Computed values

intermetallic La2Mg4IrPt (Amm2)
functional: r2SCAN
volume: 23 Å³/atom

CaGe(PO4)2 (C2/c)
functional: r2SCAN
shear modulus: 62 GPa
Young's modulus: 152 GPa

LaAlTeO6 (P-31c), at 600 K
functional: r2SCAN
frequency below which heat is carried in 100 nm grains (50%): 81 cm-1
frequency below which heat is carried in 100 nm grains (90%): 301 cm-1

SrSnS2 (strontium tin sulfide) (P2_1/m), (010) facet, 8.3 Å film
functional: HSE06
surface electron affinity: 2.9 eV